Q: What does GAM give for tetragonal Ta₂W in #129?
A: The cell volume V (Z = 2) is 104.4 Å³.